| crystal | space group | theory | result |
|---|---|---|---|
| Pr2Al2Ge | Cmcm | DFT-r2SCAN | cell volume 496.0 Å³; number of atoms in the cell 20; volume per atom 24.80 Å³ |
| Y3Sc2AlN6 | Cmmm | DFT-PBEsol | unit cell volume (Z = 2) 301.8 Å³; volume per atom 12.57 Å³ |
| RbLuSeTe | Pmm2 | DFT-PBE | unit-cell volume (Z = 1) 179.0 Å³; volume per atom 44.75 Å³ |
| Y₃AlO₆ | Cmc2₁ | DFT-r2SCAN | volume of the conventional unit cell (Z = 4) 521.6 Å³ |
| SrMg₂N₂ | P3̄m1 | DFT-r2SCAN | conventional cell volume 71.70 Å³; number of atoms in the cell 5 |
| Hf₂SnSiO₈ | Imm2 | DFT-PBEsol | unit-cell volume 268.0 Å³; number of formula units Z 2 |
| ZnAl2O(BO3)2 | R32 | r²SCAN+rVV10 | volume of the conventional unit cell (hexagonal axes) 421.2 Å³; number of formula units Z 3 |
| ZrSbAs | P4/nmm | r²SCAN+rVV10 | volume of the unit cell 128.1 Å³; number of formula units Z 2 |
| Y₂Mo₂Ge₂C | C2/m | DFT-r2SCAN | unit cell volume 253.1 Å³; number of atoms in the cell 14 |
| In₄SiCS₂ | I4̄2m | PET-OMAD-S+D3(BJ) (machine-learned potential) | volume of the conventional unit cell 365.9 Å³; number of atoms in the cell 16 |
| Zr₅Co₅Bi₃ | R3m | DFT-r2SCAN | unit cell volume (hexagonal axes) 739.8 Å³; number of atoms in the cell 39; volume per atom 18.97 Å³ |
| MgZn₂Ga₂ | I4/mmm | DFT-r2SCAN | unit-cell volume (10 atoms) 174.5 Å³ |